According to DFT (r2SCAN), La2PdGa10 in I4/mmm, #139 has a convex hull distance ΔE_hull of 0.0 meV atom⁻¹, a cohesive energy (E_coh) of 3.69 eV/atom, a total density of states (TDOS) at EF of 0.24 per eV per atom, a bare Sommerfeld coefficient of 7.3 mJ/(mol K²) and a ρ of 7.07 g/cc.
According to DFT (r2SCAN), HfZr3CN3 in Pm-3m has a convex hull distance ΔE_hull of 30 meV atom⁻¹, a cohesive energy (E_coh) of 7.40 eV/atom, a total density of states (TDOS) at EF of 0.29 per eV per atom, a bare Sommerfeld coefficient of 5.36 mJ/(mol K²), a ρ of 8.62 g/cc and a DFT+SOC formation energy of -1.721 eV/atom.
According to DFT (r2SCAN), quaternary Heusler FeCoRuSi has a convex hull distance ΔE_hull of 29 meV atom⁻¹, a cohesive energy (E_coh) of 5.50 eV/atom, a total density of states (TDOS) at EF of 0.22 per eV per atom, a bare Sommerfeld coefficient of 2.04 mJ/(mol K²) and a ρ of 8.50 g/cc.
At the DFT (r2SCAN) level, Pd3ScS4 in Pm-3n shows a convex hull distance ΔE_hull of 113 meV atom⁻¹, a cohesive energy (E_coh) of 4.39 eV/atom, a total density of states (TDOS) at EF of 0.49 per eV per atom, a bare Sommerfeld coefficient of 9.12 mJ/(mol K²) and a ρ of 5.71 g/cc.
According to DFT (r2SCAN), Y3Cu4Si4 in Immm has a convex hull distance ΔE_hull of 0.0 meV atom⁻¹, a cohesive energy (E_coh) of 4.93 eV/atom, a total density of states (TDOS) at EF of 0.42 per eV per atom, a bare Sommerfeld coefficient of 10.9 mJ/(mol K²) and a ρ of 5.54 g/cc.
At the DFT (r2SCAN) level, Mg6Ir2Au in P-3m1, #164 shows a convex hull distance ΔE_hull of 59 meV atom⁻¹, a cohesive energy (E_coh) of 3.46 eV/atom, a total density of states (TDOS) at EF of 0.40 per eV per atom, a bare Sommerfeld coefficient of 8.46 mJ/(mol K²), a ρ of 7.94 g/cc and a DFT+SOC formation energy of -0.350 eV/atom.
At the DFT (r2SCAN) level, Mg2PdBi in Pmma shows a convex hull distance ΔE_hull of 122 meV atom⁻¹, a cohesive energy (E_coh) of 2.83 eV/atom, a total density of states (TDOS) at EF of 0.38 per eV per atom, a bare Sommerfeld coefficient of 3.60 mJ/(mol K²), a ρ of 6.79 g/cc and a DFT+SOC formation energy of -0.378 eV/atom.
At the DFT (r2SCAN) level, NiPt5Cu6 in Immm shows a convex hull distance ΔE_hull of 48 meV atom⁻¹, a cohesive energy (E_coh) of 4.82 eV/atom, a total density of states (TDOS) at EF of 0.65 per eV per atom, a bare Sommerfeld coefficient of 18.2 mJ/(mol K²), a ρ of 14.89 g/cc and a DFT+SOC formation energy of -0.108 eV/atom.
At the DFT (r2SCAN) level, Cr3Fe2N in P41212, #92 shows a convex hull distance ΔE_hull of 238 meV atom⁻¹, a cohesive energy (E_coh) of 4.15 eV/atom, a total density of states (TDOS) at EF of 0.72 per eV per atom, a bare Sommerfeld coefficient of 10.14 mJ/(mol K²) and a ρ of 7.02 g/cc.
According to DFT (r2SCAN), Y3GaOS in P21/m, #11 has a convex hull distance ΔE_hull of 88 meV atom⁻¹, a cohesive energy (E_coh) of 5.53 eV/atom, a total density of states (TDOS) at EF of 0.32 per eV per atom, a bare Sommerfeld coefficient of 4.50 mJ/(mol K²) and a ρ of 4.64 g/cc.
At the r2SCAN+rVV10 level, Y4BiPSe2 in P2/m, #10 shows a convex hull distance ΔE_hull of 63 meV atom⁻¹, a cohesive energy (E_coh) of 5.39 eV/atom, a total density of states (TDOS) at EF of 0.38 per eV per atom, a bare Sommerfeld coefficient of 7.20 mJ/(mol K²), a ρ of 6.18 g/cc and a DFT+SOC formation energy of -1.772 eV/atom.
At the DFT (r2SCAN) level, Au2PbP2 in Cmcm shows a convex hull distance ΔE_hull of 0.0 meV atom⁻¹, a cohesive energy (E_coh) of 3.47 eV/atom, a total density of states (TDOS) at EF of 0.34 per eV per atom, a bare Sommerfeld coefficient of 4.05 mJ/(mol K²), a ρ of 10.41 g/cc and a DFT+SOC formation energy of -0.176 eV/atom.
At the DFT (r2SCAN) level, Sc4Ir5Zn in P4/mmm shows a convex hull distance ΔE_hull of 0.0 meV atom⁻¹, a cohesive energy (E_coh) of 6.28 eV/atom, a total density of states (TDOS) at EF of 0.22 per eV per atom, a bare Sommerfeld coefficient of 5.3 mJ/(mol K²), a ρ of 12.58 g/cc and a DFT+SOC formation energy of -0.937 eV/atom.
At the DFT (r2SCAN) level, V5Cr6Mn in Cmmm, #65 shows a convex hull distance ΔE_hull of 37 meV atom⁻¹, a cohesive energy (E_coh) of 3.96 eV/atom, a total density of states (TDOS) at EF of 0.69 per eV per atom, a bare Sommerfeld coefficient of 19.4 mJ/(mol K²) and a ρ of 6.70 g/cc.
According to DFT (r2SCAN), Y2Fe3Ir in P63/mmc has a convex hull distance ΔE_hull of 99 meV atom⁻¹, a cohesive energy (E_coh) of 5.18 eV/atom, a total density of states (TDOS) at EF of 0.55 per eV per atom, a bare Sommerfeld coefficient of 7.80 mJ/(mol K²), a ρ of 8.66 g/cc and a DFT+SOC formation energy of -0.286 eV/atom.
According to DFT (r2SCAN), Ag5Al3 in Pmm2 has a convex hull distance ΔE_hull of 37 meV atom⁻¹, a cohesive energy (E_coh) of 3.16 eV/atom, a total density of states (TDOS) at EF of 0.30 per eV per atom, a bare Sommerfeld coefficient of 5.60 mJ/(mol K²) and a ρ of 7.78 g/cc.